indium tin sulfide In<sub>2</sub>SnS in I-42d, holes in the valence band
functional: r2SCAN+SOC
remark: The undoped crystal's own electrons and holes change the coefficient by 10 μV/K or more up to 10¹⁹ per cm³ at 300 K, up to 10²⁰ at 600 K and up to 10²⁰ at 900 K, and the second set's often at heavier doping and lower temperature too. Those values, of which some even have their sign reversed, hang on the gap, and on giving electrons and holes the same relaxation time. r2SCAN can close a real gap. HSE06 gives these bands a gap of 0.25 eV
max. power factor/τ (T = 300 K): 11 ×10¹⁰ W/(m K² s)
max. power factor/τ (T = 600 K): 32 ×10¹⁰ W/(m K² s)
max. power factor/τ (T = 900 K): 48 ×10¹⁰ W/(m K² s)

thallium indium fluoride TlIn<sub>3</sub>F<sub>10</sub> in Pmma, n-type carriers
functional: HSE06+SOC
max. power factor/τ (T = 300 K): 6.3 ×10¹⁰ W/(m K² s)
max. power factor/τ (T = 600 K): 16 ×10¹⁰ W/(m K² s)
max. power factor/τ (T = 900 K): 24 ×10¹⁰ W/(m K² s)

Al<sub>2</sub>GeSe in I-42d, n-type carriers
functional: HSE06+SOC
max. power factor/τ (T = 300 K): 6.8 ×10¹⁰ W/(m K² s)
max. power factor/τ (T = 600 K): 21 ×10¹⁰ W/(m K² s)
max. power factor/τ (T = 900 K): 47 ×10¹⁰ W/(m K² s)

palladium(II) hexafluoroantimonate in P-1, n-type carriers
functional: HSE06+SOC
remark: The electrons are so heavy that they may hop rather than move in bands, which the calculation assumes
max. power factor/τ (T = 300 K): 12 ×10¹⁰ W/(m K² s)
max. power factor/τ (T = 600 K): 15 ×10¹⁰ W/(m K² s)
max. power factor/τ (T = 900 K): 15 ×10¹⁰ W/(m K² s)

NaAlP2S6 in Fdd2, holes
functional: r2SCAN+SOC
max. power factor/τ (T = 300 K): 15 ×10¹⁰ W/(m K² s)
max. power factor/τ (T = 600 K): 17 ×10¹⁰ W/(m K² s)
max. power factor/τ (T = 900 K): 17 ×10¹⁰ W/(m K² s)

La5O2NS4 in C2/m, electrons
functional: r2SCAN+SOC
max. power factor/τ (T = 300 K): 3.4 ×10¹⁰ W/(m K² s)
max. power factor/τ (T = 600 K): 8.0 ×10¹⁰ W/(m K² s)
max. power factor/τ (T = 900 K): 12 ×10¹⁰ W/(m K² s)

bismuth magnesium hafnium oxide Bi<sub>2</sub>MgHfO<sub>6</sub> in R3, n-type carriers
functional: r2SCAN+SOC
max. power factor/τ (T = 300 K): 9.7 ×10¹⁰ W/(m K² s)
max. power factor/τ (T = 600 K): 23 ×10¹⁰ W/(m K² s)
max. power factor/τ (T = 900 K): 32 ×10¹⁰ W/(m K² s)

Cu<sub>2</sub>ZnSnTe<sub>2</sub>Se<sub>2</sub> in Fmm2, holes in the valence band
functional: r2SCAN+SOC
remark: The undoped crystal's own electrons and holes change the coefficient by 10 μV/K or more up to 10²⁰ per cm³ at 300 K, up to 10²⁰ at 600 K and up to 10²¹ at 900 K, and the second set's often at heavier doping and lower temperature too. Those values hang on the overlap, and on giving electrons and holes the same relaxation time. r2SCAN can close a real gap. HSE06 gives these bands a gap of 0.19 eV
max. power factor/τ (T = 300 K): 9.5 ×10¹⁰ W/(m K² s)
max. power factor/τ (T = 600 K): 30 ×10¹⁰ W/(m K² s)
max. power factor/τ (T = 900 K): 48 ×10¹⁰ W/(m K² s)

CuC<sub>4</sub>ONH<sub>7</sub>Cl in C2/m, n-type carriers
functional: r2SCAN+SOC
max. power factor/τ (T = 300 K): 7.8 ×10¹⁰ W/(m K² s)
max. power factor/τ (T = 600 K): 11 ×10¹⁰ W/(m K² s)
max. power factor/τ (T = 900 K): 11 ×10¹⁰ W/(m K² s)

sodium hexahydroxyplatinate in P-3, holes in the valence band
functional: r2SCAN+SOC
remark: The holes are so heavy that they may hop rather than move in bands, which the calculation assumes
max. power factor/τ (T = 300 K): 8.9 ×10¹⁰ W/(m K² s)
max. power factor/τ (T = 600 K): 6.2 ×10¹⁰ W/(m K² s)
max. power factor/τ (T = 900 K): 4.7 ×10¹⁰ W/(m K² s)

Cu<sub>2</sub>HgSiTe<sub>2</sub>S<sub>2</sub> in C2, holes in the valence band
functional: HSE06+SOC
maximum S²σ/τ at 300 K for abs(S) ≥ 100 μV/K: 3.6 ×10¹⁰ W/(m K² s)

Zn3MoN4 in Pmn21, holes
functional: r2SCAN+SOC
maximum S²σ/τ at 300 K for abs(S) ≥ 100 μV/K: 5.9 ×10¹⁰ W/(m K² s)

barium tin oxide Ba<sub>2</sub>Sn<sub>3</sub>O<sub>8</sub> in C2/m, holes in the valence band
functional: r2SCAN+SOC
max. power factor/τ (T = 300 K): 9.1 ×10¹⁰ W/(m K² s)
max. power factor/τ (T = 600 K): 15 ×10¹⁰ W/(m K² s)
max. power factor/τ (T = 900 K): 19 ×10¹⁰ W/(m K² s)

zinc gallium aluminum telluride ZnGaAlTe<sub>4</sub> in I-4, holes in the valence band
functional: HSE06+SOC
max. power factor/τ (T = 300 K): 6.5 ×10¹⁰ W/(m K² s)
max. power factor/τ (T = 600 K): 19 ×10¹⁰ W/(m K² s)
max. power factor/τ (T = 900 K): 36 ×10¹⁰ W/(m K² s)

alpha-MgCl2 in R-3m, electrons
functional: r2SCAN+SOC
max. power factor/τ (T = 300 K): 2.6 ×10¹⁰ W/(m K² s)
max. power factor/τ (T = 600 K): 7.2 ×10¹⁰ W/(m K² s)
max. power factor/τ (T = 900 K): 13 ×10¹⁰ W/(m K² s)

tetraindium tritelluride in Pnnm, n-type carriers
functional: HSE06+SOC
max. power factor/τ (T = 300 K): 10 ×10¹⁰ W/(m K² s)
max. power factor/τ (T = 600 K): 31 ×10¹⁰ W/(m K² s)
max. power factor/τ (T = 900 K): 50 ×10¹⁰ W/(m K² s)